P4/mmm CoPt (001)/Pnma NiSi (001); r²SCAN+rVV10; work of separation: 4.19 J/m²; shortest distance across: 2.20 Å; contact potential: -0.19 eV
CsBaMnO4 in Pnma; r²SCAN+U shifted to the HSE06 gap; refractive index at 589 nm (along a): 1.97; refractive index at 589 nm (along b): 1.98; refractive index at 589 nm (along c): 1.97
Sb4As3Se in Pm; r²SCAN+rVV10; calculated band gap with spin-orbit coupling: 0.00 eV
Zr5C4N in R-3m, (10-11) surface, ending in N over Zr and, on the other side, ending in Zr over C, Zr, C, Zr, C, Zr and C; DFT-r2SCAN; mean surface energy: 3.53 J/m²; mean tensile surface stress averaged over directions: -0.7 N/m